When Ge₃SeS₂ [Pnma, #62] is calculated with r2SCAN+rVV10, the elongation of the Wulff polyhedron is 1.42, the degree of flatness of the equilibrium particle shape is 1.22, the dominant facet family's share of the equilibrium crystal shape (ECS) area is 36 %, the weighted surface energy γ̄ (Wulff shape) is 0.34 J m-2, the E_f of a 5 nm nanoparticle is -0.187 eV atom⁻¹ and the Wadell sphericity of the Wulff polyhedron is 0.87.